1. ZrNiSrS3 (Cmcm, orthorhombic): r2SCAN interband ε2 (3 eV) 4.6, interband ε2 (5 eV) 6.0
2. CuNi3 (Pmm2, orthorhombic): r2SCAN interband ε2 (3 eV) 9.7, interband ε2 (5 eV) 4.8
3. Bi4PdNi2 (C2/m, monoclinic): r2SCAN interband ε2 (0.5 eV) 106, interband ε2 (0.75 eV) 65, interband ε2 (1 eV) 49, interband ε2 (1.25 eV) 37, interband ε2 (1.5 eV) 27, interband ε2 (2 eV) 20
4. V5W7 (C2/m): r2SCAN interband ε2 (0.5 eV) 53, interband ε2 (0.75 eV) 38, interband ε2 (1 eV) 31, interband ε2 (1.25 eV) 30, interband ε2 (1.5 eV) 29, interband ε2 (2 eV) 24
5. CaPd4Sn6 (I-42m): r2SCAN interband ε2 (3 eV) 13, interband ε2 (5 eV) 6.7
6. Hf3Rh4Zn (R-3m): r2SCAN interband ε2 (0.5 eV) 49, interband ε2 (0.75 eV) 27, interband ε2 (1 eV) 16, interband ε2 (1.25 eV) 13, interband ε2 (1.5 eV) 12, interband ε2 (2 eV) 11
7. InZn5Sr2 (Cmcm, orthorhombic): r2SCAN interband ε2 (3 eV) 9.5, interband ε2 (5 eV) 3.6
8. Ga2Zr8C3N3 (P-3m1, trigonal): r2SCAN interband ε2 (0.5 eV) 57, interband ε2 (0.75 eV) 47, interband ε2 (1 eV) 33, interband ε2 (1.25 eV) 24, interband ε2 (1.5 eV) 24, interband ε2 (2 eV) 22
9. Rh2BaLiAs2 (P-3m1, trigonal): r2SCAN interband ε2 (0.5 eV) 25, interband ε2 (0.75 eV) 22, interband ε2 (1 eV) 10, interband ε2 (1.25 eV) 9.3, interband ε2 (1.5 eV) 11, interband ε2 (2 eV) 15
10. Sc3Zr2N4 (C2/m): r2SCAN interband ε2 (0.5 eV) 42, interband ε2 (0.75 eV) 31, interband ε2 (1 eV) 25, interband ε2 (1.25 eV) 19, interband ε2 (1.5 eV) 15, interband ε2 (2 eV) 12
11. Ag10YBa (Pmmm, orthorhombic): r2SCAN interband ε2 (0.5 eV) 83, interband ε2 (0.75 eV) 49, interband ε2 (1 eV) 25, interband ε2 (1.25 eV) 18, interband ε2 (1.5 eV) 13, interband ε2 (2 eV) 7.0
12. CoAl4 (Cmmm): r2SCAN interband ε2 (0.5 eV) 16, interband ε2 (0.75 eV) 33, interband ε2 (1 eV) 33, interband ε2 (1.25 eV) 23, interband ε2 (1.5 eV) 31, interband ε2 (2 eV) 32